Simulation summary

With DFT (r2SCAN), we obtain for monoclinic Cr₂V₂C₃ (C2/m, No. 12) an elastic stiffness C44 of 148 GPa, an elastic stiffness C55 of 84.3 GPa, an elastic stiffness C66 of 182 GPa, an elastic stiffness C15 of 27.7 GPa, an elastic stiffness C25 of 10.0 GPa and an elastic stiffness C35 of 4.0 GPa.